SrLaAuSn in No. 216
functional: r2SCAN
optical reflectivity R at 450 nm: 60 %
optical reflectivity R at 550 nm: 60 %
optical reflectivity R at 633 nm: 53 %
optical reflectivity R at 650 nm: 51 %